Simulation summary

At the r2SCAN+U level, Co2 O9 Ru1 Sr3 (C2) (remark: the magnetic order is undecided) shows a largest site-resolved magnetic moment of 2.81 Bohr magnetons, a saturation magnetic polarisation J$_{s}$ of 0.00 T, an absolute value of the spin polarization at E$_{F}$ of 0.00 % and a lowest energy among non-FM spin configurations, referenced to FM of -38 meV per magnetic atom.